Calculated properties

Calculations on KSCl6 in R-3m with r2SCAN yield a unit cell volume (hexagonal axes, Z = 3) of 613.9 Å³.
With SevenNet-l3i5 (machine-learned potential), we obtain for LiAlF6 in Fm-3m a unit cell volume of 455.6 Å³ and a number of atoms in the cell of 32.